First-principles data

P-type conduction in Ag2InGaTe4 [I-42m] was studied in r2SCAN + SOC (remark: The undoped crystal's own electrons and holes change the coefficient by 10 μV/K or more up to 10¹⁸ per cm³ at 300 K, up to 10¹⁹ at 600 K and up to 10²⁰ at 900 K, and the second set's often at heavier doping and lower temperature too. Those values, of which some even have their sign reversed, hang on the gap, and on giving electrons and holes the same relaxation time. r2SCAN usually makes a gap too narrow. HSE06 gives these bands a gap of 0.43 eV), where its highest power factor over relaxation time (with a coefficient of at least 100 microvolt per K, 300 K) equals 5.0 ×10¹⁰ W/(m K² s) and its highest power factor over relaxation time (with a coefficient of at least 100 microvolt per K, 600 K) equals 18 ×10¹⁰ W/(m K² s).
Within HSE06 + SOC, p-type conduction in CuInSiTe4 [I-4] is found to have a highest power factor over relaxation time (with a coefficient of at least 100 microvolt per K, 300 K) of 6.4 ×10¹⁰ W/(m K² s).
Within r2SCAN + SOC, mobile electrons in La4TiO4Se4 [C2/m] (remark: The undoped crystal's own electrons and holes change the coefficient by 10 μV/K or more up to 10¹⁸ per cm³ at 600 K and up to 10¹⁹ at 900 K, and the second set's often at heavier doping and lower temperature too. Those values hang on the gap, and on giving electrons and holes the same relaxation time. r2SCAN usually makes a gap too narrow. HSE06 gives these bands a gap of 1.42 eV) is found to have a highest power factor over relaxation time (300 K) of 15 ×10¹⁰ W/(m K² s).
Mobile electrons in ordered HgSe0.25S0.75 [Pmn2_1] was studied in r2SCAN + SOC (remark: The undoped crystal's own electrons and holes change the coefficient by 10 μV/K or more up to 10¹⁸ per cm³ at 300 K, up to 10¹⁹ at 600 K and up to 10¹⁹ at 900 K, and the second set's often at heavier doping and lower temperature too. Those values hang on the overlap, and on giving electrons and holes the same relaxation time. r2SCAN can close a real gap), where its highest power factor over relaxation time (300 K) equals 0.58 ×10¹⁰ W/(m K² s), its highest power factor over relaxation time (600 K) equals 2.0 ×10¹⁰ W/(m K² s) and its highest power factor over relaxation time (900 K) equals 4.2 ×10¹⁰ W/(m K² s).
Within r2SCAN + SOC, p-type conduction in CdGa2SnAs4 [I-42m] (remark: The undoped crystal's own electrons and holes change the coefficient by 10 μV/K or more up to 10¹⁹ per cm³ at 600 K and up to 10¹⁹ at 900 K, and the second set's often at heavier doping and lower temperature too. Those values, of which some even have their sign reversed, hang on the gap, and on giving electrons and holes the same relaxation time. r2SCAN usually makes a gap too narrow. HSE06 gives these bands a gap of 0.57 eV) is found to have a highest power factor over relaxation time (300 K) of 8.6 ×10¹⁰ W/(m K² s), a highest power factor over relaxation time (600 K) of 31 ×10¹⁰ W/(m K² s) and a highest power factor over relaxation time (900 K) of 59 ×10¹⁰ W/(m K² s).
Within r2SCAN + SOC, mobile electrons in PbFCl-type praseodymium oxychloride is found to have a highest power factor over relaxation time (300 K) of 3.1 ×10¹⁰ W/(m K² s), a highest power factor over relaxation time (600 K) of 17 ×10¹⁰ W/(m K² s) and a highest power factor over relaxation time (900 K) of 35 ×10¹⁰ W/(m K² s).
Within r2SCAN + SOC, p-type conduction in Cd2Si2AsP3 [C2] is found to have a highest power factor over relaxation time (with a coefficient of at least 100 microvolt per K, 300 K) of 21 ×10¹⁰ W/(m K² s).
Within r2SCAN + SOC, electrons in LaAl(BO3)2 [R-3] (remark: The electrons are so heavy that they may hop rather than move in bands, which the calculation assumes) is found to have a highest power factor over relaxation time (300 K) of 7.2 ×10¹⁰ W/(m K² s), a highest power factor over relaxation time (600 K) of 6.4 ×10¹⁰ W/(m K² s) and a highest power factor over relaxation time (900 K) of 5.1 ×10¹⁰ W/(m K² s).